DFT results

Li3In17N18 [Cm]
functional: r2SCAN
conventional cell volume (Z = 2): 1124 Å³

TiMo [Fd-3m]
functional: PBEsol
conventional cell volume: 247.2 Å³
number of atoms in the cell: 16
volume per atom: 15.45 Å³